DFT results

Crystal, Space group, Method, Remark, Result
trigonal TlCrTe2, P-3m1, PBEsol, -, room-temperature resistivity 150.0 μΩ·cm
monoclinic K3Al2P3, P21/m, r2SCAN with spin–orbit coupling, -, SOC-corrected r2SCAN band gap 2.17 eV
orthorhombic HfNb2P, Cmcm, r²SCAN, -, stiffness matrix element C44 110 GPa; stiffness matrix element C55 117 GPa; stiffness matrix element C66 86.8 GPa
Cmce CoGe2(201)/F-43m GaP(110), -, r2SCAN+rVV10 with HSE06 band edges, this method failed a lab check: a barrier's change between two metals on one substrate, n-type Schottky barrier height 1.02 eV; p-type Schottky barrier height 1.19 eV